* Ag2TiF6 (P4_2/mnm, tetragonal), oxygen dopant on a fluorine site (O_F), crystallographic position 8j, x/a = 0.32, y/b = 0.32, z/c = 0.37: HSE (remark: further charges may be stable) transition level above valence band (0/-1) 1.43 eV, transition level below conduction band (0/-1) 2.79 eV
* Nb5VCoCu (Pmm2, orthorhombic): PET-OMat-S (machine-learned potential) bulk modulus 167 GPa